Computed values

* Cu-Al compound Cu8Al (#139): isotropic Eliashberg theory in r²SCAN superconducting transition temperature from isotropic Eliashberg theory 0.0 K
* Sc2NbC2Se (#164), spin-orbit: if heavy: isotropic Eliashberg theory in r²SCAN superconducting transition temperature from isotropic Eliashberg theory 1.3 K
* ScHf2Ta4Nb8 (I4/m), spin-orbit: if heavy: Eliashberg theory (on r²SCAN's linear response, with PBEsol's spin-orbit correction) superconducting transition temperature from isotropic Eliashberg theory 14.1 K, superconducting transition temperature from anisotropic Eliashberg theory in r2SCAN, including any correction for spin-orbit coupling 14.4 K, electron-phonon coupling constant 1.38, ω_log (r2SCAN, with any SOC correction) 12.1 meV, Sommerfeld constant from r2SCAN with any spin-orbit coupling correction included 112.42 mJ/(mol K²), clean-limit λL (r2SCAN, SOC-corrected where applicable) 88 nm
* Ti6C4As (#63): isotropic Eliashberg theory in r²SCAN superconducting transition temperature from isotropic Eliashberg theory 0.0 K